{"formula": "ScPtNiIn", "sg": "I-4m2, No. 119", "xc": "r2SCAN", "unit cell volume (Z = 2) [Å³]": 131.3}
{"formula": "Y3ScO6", "sg": "R3, No. 146", "xc": "MACE-MPA-0 (machine-learned potential)", "unit cell volume (hexagonal axes, 30 atoms) [Å³]": 457.2, "volume per atom [Å³]": 15.24}
{"formula": "TlNaH2O2", "sg": "Pm, No. 6", "xc": "PBEsol", "conventional cell volume (Z = 1) [Å³]": 85.74, "volume per atom [Å³]": 14.29}
{"formula": "Co3IrS8", "sg": "R-3, No. 148", "xc": "r2SCAN", "volume of the unit cell (hexagonal axes, Z = 3) [Å³]": 524.9}
{"formula": "Li2SnVBr6", "sg": "R3, No. 146", "xc": "r²SCAN+U+rVV10", "conventional cell volume (hexagonal axes) [Å³]": 777.0, "number of atoms in the cell": 30, "volume per atom [Å³]": 25.90}
{"formula": "Pb2ZrTiO6", "sg": "I4mm", "xc": "LAK", "unit cell volume [Å³]": 282.2, "number of atoms in the cell": 20}
{"formula": "MnSnO4", "sg": "Cmmm, No. 65", "xc": "LDA+U", "volume of the conventional unit cell [Å³]": 127.1, "number of formula units Z": 2}
{"formula": "Mn3FePb2F12", "sg": "C2, No. 5", "xc": "r2SCAN", "cell volume [Å³]": 551.0, "number of formula units Z": 2}
{"formula": "MgNiP", "sg": "P-6m2, No. 187", "xc": "LDA", "cell volume [Å³]": 42.63, "number of atoms in the cell": 3}
{"formula": "Na2AlGaS3Te", "sg": "P1, No. 1", "xc": "MACE-MPA-0 (machine-learned potential)", "conventional cell volume [Å³]": 205.0, "number of formula units Z": 1}
{"formula": "cubic BP", "xc": "r2SCAN", "conventional cell volume [Å³]": 93.09, "number of formula units Z": 4}
{"formula": "Chevrel-phase LiMo6Se8", "xc": "PET-OMat-S (machine-learned potential)", "unit-cell volume (hexagonal axes, 45 atoms) [Å³]": 946.9, "volume per atom [Å³]": 21.04}
{"formula": "TaTiSi4", "sg": "P2/c, No. 13", "xc": "r2SCAN", "volume of the conventional unit cell (Z = 2) [Å³]": 170.3}
{"formula": "Sr3Tl2Pb", "sg": "Cmmm, No. 65", "xc": "r2SCAN", "unit-cell volume (12 atoms) [Å³]": 407.3}
{"formula": "In5Ga3P4As4", "sg": "Cm, No. 8", "xc": "r2SCAN", "volume of the unit cell (32 atoms) [Å³]": 795.2, "volume per atom [Å³]": 24.85}
{"formula": "NbPd3", "sg": "Pmmn, No. 59", "xc": "SOGGA", "cell volume [Å³]": 118.5, "number of formula units Z": 2, "volume per atom [Å³]": 14.81}
{"formula": "Rb2ZnCl4", "sg": "I4/mmm, No. 139", "xc": "r2SCAN", "unit-cell volume (14 atoms) [Å³]": 396.9}
{"formula": "B2 ScAu", "xc": "r2SCAN", "unit cell volume [Å³]": 38.85, "number of atoms in the cell": 2}
{"formula": "Yb2Co2SiC", "sg": "Immm, No. 71", "xc": "r2SCAN", "unit cell volume (Z = 2) [Å³]": 194.8, "volume per atom [Å³]": 16.23}
{"formula": "zinc-blende ZnSe", "xc": "Stillinger-Weber (force field)", "conventional cell volume (8 atoms) [Å³]": 182.2}
{"formula": "Sc3P", "sg": "Cmcm, No. 63", "xc": "r2SCAN", "unit cell volume [Å³]": 328.5, "number of formula units Z": 4}
{"formula": "Li2PrSb2", "sg": "P4/nmm, No. 129", "xc": "r²SCAN+rVV10", "unit cell volume [Å³]": 233.1, "number of atoms in the cell": 10}
{"formula": "Rb2LiGdCl6", "sg": "Fm-3m, No. 225", "xc": "r²SCAN+rVV10", "volume of the unit cell (40 atoms) [Å³]": 1094}
{"formula": "Ba3Ti2O7", "sg": "I4/mmm", "xc": "SevenNet-0 (machine-learned potential)", "conventional cell volume [Å³]": 352.9, "number of formula units Z": 2}